{"compound": "cubic PdTe₃", "space_group": "No. 229", "method": "r²SCAN+rVV10", "enthalpy of formation [eV/atom]": -0.05}
{"compound": "PdPtCu2O4", "space_group": "P2/m", "system": "-2% uniaxial strain along [001]", "method": "DFT-r2SCAN", "longest Pt bond length in the first coordination shell [Å]": 1.918, "⟨ε_⊥⟩ [%]": 1.074}
{"compound": "monoclinic La₆CuTe₅", "space_group": "No. 12", "method": "r²SCAN+rVV10", "mean atomic volume [Å^3/atom]": 32.9}
{"compound": "film of tetragonal digallium pentatelluride (101) on tetragonal silver gallium sulfide (110)", "method": "r²SCAN+rVV10 with HSE06 band edges", "valence band discontinuity ΔE_v (positive if higher in Ga₂Te₅) [eV]": 0.658, "conduction band discontinuity ΔE_c (positive if higher in Ga₂Te₅) [eV]": -0.118}
{"compound": "trigonal LiSrLaF₆", "space_group": "No. 143", "method": "DFT-r2SCAN", "closest Li–F contact distance [Å]": 2.13, "closest La–F contact distance [Å]": 2.39, "closest Sr–F contact distance [Å]": 2.44}
{"compound": "cubic strontium chloride (111)/trigonal BaMg₂Sb₂(0001) junction", "method": "r²SCAN+rVV10", "work of separation W_sep [J/m²]": 0.605, "minimum atom–atom distance between film and substrate [Å]": 2.48, "interface dipole Δ [eV]": -0.0594}
{"compound": "orthorhombic CsAgUS₃", "space_group": "No. 63", "method": "r²SCAN+rVV10 shifted to the HSE06 gap", "refractive index n (λ → ∞)": 2.28, "optical dielectric constant": 5.21, "refractive index at 589 nm": 2.46, "long-wavelength birefringence": 0.285, "birefringence at a wavelength of 589 nm": 0.462, "E_onset (direct absorption, α = 1/μm) [eV]": 2.46}
{"compound": "As2Se2S", "space_group": "C2/m", "system": "N on S's site", "method": "r²SCAN+rVV10 with HSE06 band edges", "(−/0) level relative to the valence band maximum [eV]": 0.00, "(−/0) level's depth below the conduction band minimum [eV]": 1.11}
{"compound": "orthorhombic LaAg₅Al₂", "space_group": "No. 71", "method": "DFT-r2SCAN", "imaginary part of the dielectric constant due to interband transitions at 3 eV": 5.4, "imaginary part of the dielectric constant due to interband transitions at 5 eV": 5.9}
{"compound": "orthorhombic CaCuScSeS₂", "space_group": "No. 63", "method": "DFT-r2SCAN", "mean atomic volume [Å^3/atom]": 20.2}
{"compound": "monoclinic Ta₅Cr", "space_group": "No. 12", "system": "+1% uniaxial strain along [001]", "method": "DFT-PBEsol", "min. optical phonon freq. at Γ (imag. as negative) [cm-1]": 101.6}
{"compound": "orthorhombic SrNiGe₂", "space_group": "No. 63", "system": "(001) face, outermost layer SrNiGe₂, subsurface SrNiGe₂", "method": "DFT-r2SCAN", "outward shift δz of outer Sr atoms with respect to mid-slab [Å]": 0.16, "outward shift δz of outer Ni atoms with respect to mid-slab [Å]": -0.10, "outward shift δz of outer Ge atoms with respect to mid-slab [Å]": 0.04}